Computed values

- NiTiAs in P-62m, No. 189: r²SCAN net magnetic moment per f.u. 0.00 μB
- HfOs in Pm-3m: SCAN magnetic moment 0.00 μB/formula unit
- Nb2ScYGe2 in P4mm, No. 99: r²SCAN total magnetic moment per formula unit 1.35 μB
- CuDy2RbSe4 in Cmcm, No. 63: GGA-PBE (remark: 4f moments left out) magnetic moment per formula unit 0.00 μB
- ZrScCu2SrNaSe6 in P21, No. 4: r²SCAN total magnetic moment per formula unit 0.00 μB
- CaLuO(BO3) in P21/m: r²SCAN total spin moment 0.00 μB per formula unit
- Sc3HfIrPt3BiSb3 in R3m: GGA-PBEsol net magnetic moment 0.00 μB/formula unit
- Ni3Pt3Co2 in Pmmm, No. 47: GGA-PBEsol total magnetic moment per formula unit 7.22 μB
- TaTe2 (tantalum ditelluride) in Cmc21, No. 36: optB86b-vdW total spin moment per formula unit 0.00 μB
- NiCoS2 in P-4m2: rVV10+SOC magnetic moment per formula unit 0.03 μB
- Mn2CaAs2 in P63/mmc, No. 194: r²SCAN total magnetic moment 0.00 μB per formula unit
- Sn3BaO4 in P-3m1, No. 164: r²SCAN total magnetic moment per formula unit 0.00 μB
- YLaTe3 in Pnma, No. 62: r2SCAN+rVV10 magnetic moment per formula unit 0.00 μB
- SnSrAs in P4/nmm, No. 129: r2SCAN+rVV10 net magnetic moment 0.00 μB/formula unit
- Bi3RuMnP in Pm, No. 6: v2-sregTM (remark: not the ground state) net moment per formula unit 3.56 μB
- Bi2FeAlO6 in C2/m: r2SCAN+U total spin moment 0.00 μB/formula unit
- L10 PdCo: r²SCAN magnetic moment 2.38 μB per formula unit
- Ga3Nb3Ti7Sb3 in P-62m, No. 189: r2SCAN+rVV10 (remark: the magnetic order is undecided) total magnetic moment 0.00 μB per formula unit
- Mn2Cu2N in P4/mmm: MGGAC (remark: another spin order may be lower) net magnetic moment 7.24 μB/formula unit
- Zr7LaBa8O24 in Pm-3m, No. 221: r2SCAN0 net moment 1.00 μB/formula unit
- Ta2NiF12 in P-1, No. 2: GGA-PBEsol total magnetic moment 2.00 μB/formula unit
- Co5Sc2B4 in Pbam, No. 55: GGA-PBE total magnetic moment 0.00 μB/formula unit
- NiFeO2 in P4/mmm, No. 123: PW91 (remark: another spin order may be lower) magnetic moment 5.98 μB per formula unit
- LaOBr (lanthanum oxybromide) in P4/nmm, No. 129: r²SCAN M_tot 0.00 μB per formula unit